* HgRbAsCl$_{6}$ [P312, No. 149]: r2SCAN+rVV10 electrons per atom (filled shells, Rb 4p) 6.0, band centre from the valence band top (filled shells, Rb 4p) -8.98 eV, electrons per atom (filled shells, Hg 5d) 10, band centre from the valence band top (filled shells, Hg 5d) -5.34 eV, electrons per atom (filled shells, As 4s) 2.0, band centre from the valence band top (filled shells, As 4s) -8.87 eV
* α-Si$_{3}$N$_{4}$, zinc interstitial (Zn$_\text{i}$): HSE06 transition level above valence band (+2/+1) 2.71 eV, transition level below conduction band (+2/+1) 3.42 eV, transition level above valence band (+1/0) 3.43 eV, transition level below conduction band (+1/0) 2.71 eV, transition level above valence band (0/-2) 5.47 eV, transition level below conduction band (0/-2) 0.67 eV
* Al$_{4}$MgCaC$_{4}$ [P2/m, No. 10], element: Mg: a learned potential, harmonic, on a structure that the potential relaxed and DFT didn't lowest optical phonon at Γ (negative if imaginary) by a learned potential 179 cm⁻¹, highest phonon at Γ without the LO shift by a learned potential 711 cm⁻¹, lowest phonon among the waves that double the cell (negative if imaginary) by a learned potential 124 cm⁻¹, most imaginary phonon (negative, or 0 if there is none) by a learned potential 0 cm⁻¹, top of the phonon spectrum by a learned potential 794 cm⁻¹, mean phonon frequency by a learned potential 422 cm⁻¹
* AgSrSi$_{2}$ [Cmcm, No. 63]: r2SCAN formation energy -0.4 eV/atom
* a-As$_{33}$Te$_{67}$: r2SCAN with HSE06's shift (remark: a learned potential made the glass) refractive index at 1550 nm 4.596
* AcCe$_{3}$La$_{4}$N$_{8}$ [R$\bar{3}$m, No. 166]: r2SCAN states at Fermi level with spin-orbit coupling 0.59 per eV per atom
* ZnBa$_{2}$O$_{2}$I$_{2}$ [C2/m, No. 12]: r2SCAN computed band gap 4.2 eV
* Pt$_{8}$Na$_{7}$KAs$_{8}$S$_{16}$ (1 0 $\bar{1}$) [P1, No. 1], against: InP: r2SCAN+rVV10 (remark: a learned potential puts a cut that couldn't be used 0.08 J/m² lower) surface semilocal ionisation energy 5.47 eV, surface semilocal electron affinity 3.56 eV
* Pt$_{8}$RuFe$_{2}$ [C2/m, No. 12]: r2SCAN formation energy -0.2 eV/atom
* Al$_{2}$Au$_{3}$Cu$_{3}$ [Pmmm, No. 47]: r2SCAN elastic constant (C11) 211 GPa, elastic constant (C12) 96.0 GPa, elastic constant (C13) 151 GPa, elastic constant (C22) 208 GPa, elastic constant (C23) 148 GPa, elastic constant (C33) 159 GPa
* BiY$_{5}$Se$_{4}$ [C2/m, No. 12]: r2SCAN+rVV10 absorption of a small sphere in water (400 to 700 nm) 24 μm²/μm³, absorption of a small sphere in water (700 to 1350 nm) 17 μm²/μm³
* CoNbTe$_{2}$ [Cmce, No. 64], 2D sheet, 1 ML: r2SCAN+D3(BJ) cleavage energy 0.5 J/m2
* Cs2KCdF5 [Immm]: r2SCAN computed band gap 4.9 eV
* C$_{14}$H$_{14}$Cl$_{2}$N$_{4}$O$_{4}$ [P2$_{1}$/c, No. 14]: r2SCAN+rVV10 electron mass (along b) 1.4 m_e
* CrMg$_{7}$S$_{8}$ [I4/mmm, No. 139]: r2SCAN (remark: the magnetic order is undecided) largest atomic moment 3.47 μB, magnetisation 0.17 T, lead of parallel spins over the best other order 10 meV per magnetic atom
* SrRhP$_{2}$O$_{8}$ [C2/m, No. 12]: r2SCAN field gradient Vzz (P) -2.74 ×10²¹ V/m², field gradient's asymmetry (P) 0.43
* BaSr11Al4O16F4 [P422]: r2SCAN (remark: signs depend on the cell's orientation) ions' part of the Pockels coefficient (r41) 0.19 pm/V
* ScMnFeB2 [I-4m2]: PBEsol density of states within about 0.4 eV of the Fermi level 0.638 states/eV per atom, spin polarisation near the Fermi level 26.97 %, shear modulus (Hill average) 72.61 GPa, Young's modulus (Hill average) 195.9 GPa, elastic constant C11 270.9 GPa, elastic constant C12 264.3 GPa
* Ca4TaNbN6 [C2]: SevenNet-l3i5 (machine-learned potential) (remark: without LO-TO splitting) highest zone-center phonon frequency 615 cm-1
* MnSr$_{2}$SbO$_{6}$ [I4/m, No. 87]: r2SCAN+U volume 12 Å³/atom
* V$_{3}$Ga$_{2}$O$_{8}$ [Cmce, No. 64]: r2SCAN volume 11 Å³/atom
* antifluorite Na2S [Fm-3m], Na vacancy: r2SCAN with HSE06 band edges (remark: further charges may be stable) emission width at 300 K (electron capture at charge 0) 0.44 eV
* Rb2CaMgBi2 [P-4m2]: optB88-vdW lowest optical phonon at the zone centre (negative if imaginary) 51.69 cm⁻¹
* C$_{6}$H$_{12}$N$_{2}$O$_{5}$S [P$\bar{1}$, No. 2]: r2SCAN+rVV10 elastic constant (C44) 10.5 GPa, elastic constant (C55) 10.0 GPa, elastic constant (C66) 10.1 GPa, elastic constant (C14) 2.6 GPa, elastic constant (C15) 5.1 GPa, elastic constant (C16) -5.5 GPa